Er2Re2BeSi3 (Cmcm) / r²SCAN (remark: 4f moments left out) / net moment 0.00 μB per atom
BiCuS₂ (No. 156) / r²SCAN / net moment 0.00 μB per atom